Q: What does PBEsol give for Nb4V2Mo3 [P-3m1]?
A: The cell volume V is 141.4 Å³ and the number of atoms in the cell is 9.

Task: estimate the r²SCAN result for Ni4GeSi [P21/m].
Answer: cell volume 133.4 Å³ and number of formula units Z 2

Q: What does PET-OMAD-S (machine-learned potential) give for BaAlGeH [P3m1]?
A: The cell volume (4 atoms) is 83.02 Å³.

Q: What does HISS give for PbO2 [Pnnm]?
A: The unit cell volume (Z = 2) is 80.57 Å³.

Task: estimate the r2SCAN+rVV10 result for Ta8W3Re5S2 [P4mm].
Answer: volume of the conventional unit cell 294.5 Å³ and number of atoms in the cell 18

Task: estimate the HSE06 result for V4AuAlC2 [P-6m2].
Answer: cell volume V 95.27 Å³, number of atoms in the cell 8 and volume per atom 11.91 Å³

Task: estimate the r²SCAN result for GdCu4Au [F-43m].
Answer: unit-cell volume (24 atoms) 357.4 Å³

Task: estimate the r²SCAN result for Ta2VB4 [Immm].
Answer: conventional cell volume (Z = 2) 137.3 Å³ and volume per atom 9.810 Å³

Q: What does MACE-MPA-0 (machine-learned potential) give for Ag?
A: The volume of the unit cell is 72.08 Å³ and the number of atoms in the cell is 4.

Task: estimate the PBEsol result for In4As3Sb [I-42m].
Answer: unit cell volume 476.3 Å³ and number of formula units Z 2

Task: estimate the SevenNet-0 (machine-learned potential) result for Hf4IrAu [P4/mmm].
Answer: unit cell volume (6 atoms) 118.3 Å³ and volume per atom 19.72 Å³

Task: estimate the r²SCAN result for Cs3AgO [R-3].
Answer: volume of the unit cell (hexagonal axes) 1268 Å³ and number of formula units Z 6

Q: What does HSE06 give for KNa2P [Fm-3m]?
A: The unit cell volume (Z = 4) is 372.1 Å³.

Task: estimate the Stillinger-Weber (force field) result for zinc-blende CdS [F-43m].
Answer: cell volume 198.7 Å³, number of formula units Z 4 and volume per atom 24.83 Å³

Task: estimate the HSE06 result for ZrSH2 [R3m].
Answer: cell volume V (hexagonal axes, 12 atoms) 133.9 Å³

Task: estimate the HSE06+D3 result for LiTlTe [P4/nmm].
Answer: conventional cell volume (Z = 2) 157.3 Å³

Task: estimate the vdW-DF2 result for AgNO3 [R-3c].
Answer: cell volume (hexagonal axes, 30 atoms) 433.3 Å³ and volume per atom 14.44 Å³

Task: estimate the r2SCAN+rVV10 result for Cs2AgCuCl5 [P4/mmm].
Answer: unit-cell volume (9 atoms) 258.3 Å³

Task: estimate the MACE-MPA-0 (machine-learned potential) result for 15R-SiC.
Answer: volume of the unit cell (hexagonal axes) 317.1 Å³ and number of atoms in the cell 30

Task: estimate the r2SCAN+rVV10 result for Rh.
Answer: cell volume 54.68 Å³ and number of atoms in the cell 4

Q: What does r2SCAN+D4 give for Al4SbAs3 [P21]?
A: The unit cell volume (16 atoms) is 356.6 Å³.

Q: What does vdW-DF-cx give for Hf2InC MAX phase?
A: The cell volume is 138.3 Å³ and the number of formula units Z is 2.

Q: What does MACE-MPA-0 (machine-learned potential) give for ordered Hf0.5Zr0.5O2 [Pmn21]?
A: The cell volume V (12 atoms) is 124.3 Å³.

Task: estimate the PBE+D3 result for Heusler Co2VGa.
Answer: unit cell volume 185.0 Å³ and number of formula units Z 4